formula & space group & case & functional & remark & result \\
\hline
monoclinic La$_2$YScS$_6$ & P2$_1$/c, #14 & - & r²SCAN & - & bulk-to-shear modulus ratio 2.22; longitudinal speed of sound 5.34 km/s; shear wave velocity 2.83 km/s; Debye velocity 3.17 km/s; Debye temperature 326 K; glass limit of κ$_{lat}$ 0.73 W/m-K \\
rhombohedral RbYS$_2$ & R$\bar{3}$m, #166 & (10$\bar{1}$1)-oriented surface, terminated by half a layer of Rb, with S beneath & r2SCAN+rVV10 & - & E$_{SS}$ − E$_V$ (filled surface states) 0.12 eV; isotropic part of the surface stress tensor (positive for tension) 0.5 N/m \\
tetragonal ScTiGa$_6$ & P4/mmm, #123 & - & r²SCAN & - & elastic modulus c$_{11}$ 131 GPa; elastic modulus c$_{12}$ 84.5 GPa; elastic modulus c$_{13}$ 66.1 GPa; elastic modulus c$_{33}$ 154 GPa; elastic modulus c$_{44}$ 28.1 GPa; elastic modulus c$_{66}$ 42.5 GPa \\
trigonal AlSnO$_3$ & P$\bar{3}$1m, #162 & - & SCAN & - & calculated VBM–CBM gap 2.51 eV \\
orthorhombic Y$_3$Pd$_3$Ga$_2$ & Cmcm, #63 & - & r²SCAN & - & 4p-projected electron count per Ga site in the occupied bands 2.4; occupied Ga 4p band centre relative to E$_F$ -2.56 eV \\
orthorhombic BaCuScTeSe$_2$ & Cmcm, #63 & holes & HSE06 + spin-orbit coupling & - & S at carrier concentration 1e+18 cm⁻³ and T = 900 K 531 μV/K; S at carrier concentration 1e+19 cm⁻³ and T = 900 K 368 μV/K; S at carrier concentration 1e+20 cm⁻³ and T = 900 K 186 μV/K; S at carrier concentration 1e+21 cm⁻³ and T = 900 K 67 μV/K \\
Ho4RuBr5 & P42/nnm & - & r2SCAN+rVV10 & - & m$_e$* 5.10 m_0 \\
hexagonal YNb$_3$S$_6$ & P6$_3$/mcm, #193 & - & r2SCAN + spin-orbit coupling & The undoped crystal's own electrons and holes change the coefficient by 10 μV/K or more up to 10¹⁸ per cm³ at 600 K and up to 10¹⁹ at 900 K, and the second set's often at heavier doping and lower temperature too. Those values hang on the gap, and on giving electrons and holes the same relaxation time. r2SCAN usually makes a gap too narrow. HSE06 gives these bands a gap of 0.85 eV & intrinsic carrier concentration at 300 K 7.3e+14 cm^-3; intrinsic carrier concentration at 600 K 3.3e+17 cm^-3; intrinsic carrier concentration at 900 K 3.7e+18 cm^-3 \\
rhombohedral rubidium hexafluorobismuthate (RbBiF$_6$) & R$\bar{3}$, #148 & - & r²SCAN & - & modulus of elasticity in shear 9.9 GPa; modulus of elasticity 25.0 GPa; Poisson coefficient 0.26; density 5.07 g cm⁻³; bulk modulus −V(∂P/∂V) 17.1 GPa; universal elastic anisotropy index 1.3 \\
ZnHg2Se2Te & P1 & - & r²SCAN & - & density 7.163 g cm⁻³; ⟨d$_{NN}$⟩ 2.563 Å; lattice parameter along the a axis 7.131 Å; b 7.498 Å; unit-cell edge length c 7.518 Å; mean nearest-neighbour (NN) distance of mercury for a coordination number of 4 2.737 Å \\
monoclinic Ni$_2$Co(PO$_4$)$_2$ & P2$_1$, #4 & - & r2SCAN+U & - & mean Bader atomic volume of nickel 9.3 Å³; mean Bader atomic volume of cobalt 9.6 Å³; mean Bader atomic volume of phosphorus 2.8 Å³; mean Bader atomic volume of oxygen 13.4 Å³ \\
Ca4Ag3In & Pmm2 & - & r²SCAN & - & cell volume per atom 27.7 Å³ per atom \\